DFT results

LuAlO₃ (lutetium aluminum oxide) (Pnma) / HSE06 / total magnetic moment 0.00 μB per formula unit
Heusler SnRh₂Mn / PBEsol (remark: other calculations of this phase find no net moment) / total spin moment 4.68 μB per formula unit